First-principles data

tetragonal Sr₂Rh₄NiSb₃ (No. 115); DFT-PBEsol; volume of the unit cell: 202.6 Å³; number of formula units Z: 1
rhombohedral ordered CdS₀.₂Te₀.₈ (No. 160); DFT-PBE; cell volume V (hexagonal axes, 30 atoms): 1023 Å³